Computed values

Crystal; Space group; Method; Result
rhombohedral Ni2Se3; #148; PBEsol; "unit cell volume (hexagonal axes) 497.3 Å³; number of formula units Z 6"
LiPbSi; P63/mmc; PBE; unit cell volume (6 atoms) 131.2 Å³
orthorhombic BaRu2Ga5; #71; r2SCAN; unit cell volume (Z = 2) 336.0 Å³
monoclinic Na3MgNi4O8; #10; r2SCAN; "unit cell volume (Z = 1) 153.0 Å³; volume per atom 9.560 Å³"
orthorhombic MnPdPt3Zn3; #47; r²SCAN+rVV10; "unit cell volume 113.0 Å³; number of formula units Z 1"
cubic W2VMo; #225; TPSS; unit cell volume (16 atoms) 242.5 Å³
cubic Cu3SbSe4; #215; r2SCAN; "unit cell volume 181.2 Å³; number of formula units Z 1; volume per atom 22.64 Å³"
orthorhombic NaHf3N4; #65; r2SCAN; "unit cell volume 187.7 Å³; number of atoms in the cell 16; volume per atom 11.73 Å³"
tetragonal Na5NiSO2; #123; PBEsol; "unit cell volume (Z = 1) 165.8 Å³; volume per atom 18.43 Å³"
tetragonal MgBeSn2As4; #82; r²SCAN+D3(BJ); "unit cell volume (16 atoms) 390.6 Å³; volume per atom 24.41 Å³"
orthorhombic SnSi2O6; #21; MACE-MPA-0 (machine-learned potential); "unit cell volume 296.7 Å³; number of atoms in the cell 18"
trigonal RuCoPbO6; #149; MACE-MPA-0 (machine-learned potential); "unit cell volume (Z = 1) 115.0 Å³; volume per atom 12.78 Å³"